Computed values

According to LAK, GaHf (space group #187) has a unit cell volume of 40.27 Å³ and a number of atoms in the cell of 2. According to revPBE+D3, InGdBa2Te5 (space group #36) has a unit cell volume of 1259 Å³ and a number of formula units Z of 4. According to PET-OMat-S (machine-learned potential), Ca6Eu (space group #148) has a unit cell volume (hexagonal axes, Z = 3) of 882.7 Å³. According to LDA, In2NP (space group #115) has a unit cell volume (Z = 2) of 156.7 Å³ and a volume per atom of 19.58 Å³. At the r2SCAN level, RbSrTiRuO6 (space group F-43m) shows a unit cell volume of 484.8 Å³, a number of atoms in the cell of 40 and a volume per atom of 12.12 Å³. At the SevenNet-0 (machine-learned potential) level, Sn3Ge4Si3 (space group Imm2) shows a unit cell volume (20 atoms) of 520.1 Å³. At the r2SCAN+rVV10 level, SnIn4Ca3 (space group #140) shows a unit cell volume of 883.5 Å³, a number of atoms in the cell of 32 and a volume per atom of 27.61 Å³. According to PBEsol, Fe3CoNi4B4 (space group Amm2) has a unit cell volume (Z = 2) of 204.8 Å³ and a volume per atom of 8.531 Å³. At the optB86b-vdW level, IrLa (space group #194) shows a unit cell volume of 99.20 Å³ and a number of atoms in the cell of 4. At the r2SCAN+rVV10 level, PdHg2TlBr8 (space group #2) shows a unit cell volume (Z = 1) of 378.1 Å³. According to OFR2, MoPt (space group Pmma) has a unit cell volume of 59.86 Å³ and a number of formula units Z of 2. According to r2SCAN+rVV10, AgCuGa2Te2Se2 (space group C2) has a unit cell volume (16 atoms) of 410.4 Å³. At the PET-OMat-S (machine-learned potential) level, Nb2S5 (space group C2/c) shows a unit cell volume of 703.8 Å³ and a number of atoms in the cell of 28. According to rigid-ion Morse (force field), Sn3GeO8 (space group #47) has a unit cell volume of 135.8 Å³ and a number of formula units Z of 1. According to PET-OMat-S (machine-learned potential), NbHfO4 (space group #31) has a unit cell volume of 150.8 Å³ and a number of atoms in the cell of 12. At the rev-vdW-DF2 level, SnCuAu2 (space group #123) shows a unit cell volume (Z = 1) of 72.08 Å³. According to r2SCAN+D3(BJ), Pt2HfSe3S2Te (space group #8) has a unit cell volume of 409.6 Å³ and a number of formula units Z of 2. At the HSE06 level, CsCl-type CsI (space group #221) shows a unit cell volume of 100.4 Å³ and a number of atoms in the cell of 2. At the r2SCAN level, Ti2CuSi2 (space group #12) shows a unit cell volume of 283.6 Å³, a number of formula units Z of 4 and a volume per atom of 14.18 Å³. According to PBEsol, ordered Ta0.5Nb0.5Sb (space group #44) has a unit cell volume (8 atoms) of 165.4 Å³. According to optB88-vdW, GeSSe (space group #10) has a unit cell volume (Z = 2) of 132.8 Å³. At the PBE level, Co7Nd2C3 (space group #191) shows a unit cell volume (24 atoms) of 278.4 Å³ and a volume per atom of 11.60 Å³. According to MACE-MPA-0 (machine-learned potential), ordered MgS0.5Se0.5 (space group #160) has a unit cell volume (hexagonal axes) of 605.4 Å³ and a number of atoms in the cell of 24. At the LDA level, RuCu2Ti3 (space group #59) shows a unit cell volume of 163.7 Å³, a number of formula units Z of 2 and a volume per atom of 13.64 Å³.